## amorphous Sb34As20Se46
r2SCAN+rVV10 results
remark: a learned potential made the glass; its conductivities tend to be high
Cahill-Pohl minimum thermal conductivity at 300 K: 0.28 W/(m K)
Cahill-Pohl minimum thermal conductivity at high temperature: 0.29 W/(m K)
longitudinal speed of sound: 2.35 km/s
transverse speed of sound: 1.28 km/s